| Formula | Functional | Valence-band edge of Si above that of K2PdCl6 [eV] |
|---|---|---|
| Fd-3m silicon (111)/Fm-3m potassium hexachloropalladate(IV) (111) interface | r2SCAN+rVV10 with HSE06 band edges | 0.80 |